Simulation summary

According to r²SCAN + SOC, holes in Cs2SiAs2 (Ibam) has a maximum PF/τ at 300 K of 4.4 ×10¹⁰ W/(m K² s), a maximum PF/τ at 600 K of 13 ×10¹⁰ W/(m K² s) and a maximum PF/τ at 900 K of 18 ×10¹⁰ W/(m K² s). According to r2SCAN meta-GGA, Ba₂Ag₃ZnGa₄ (P4̄m2) has a reflectance at 450 nm of 55 %, a reflectance at 550 nm of 67 %, a reflectance at 633 nm of 65 % and a reflectance at 650 nm of 66 %. At the r2SCAN meta-GGA level, CeV₄O₁₂ (P4/nbm) shows a G-modulus of 24 GPa and a tensile modulus of 53 GPa. At the r²SCAN+D4 level, Cu₃AgAl₄O₈ (R3̄m) shows a harmonic mean of the directional hole effective masses of 1.050 m₀.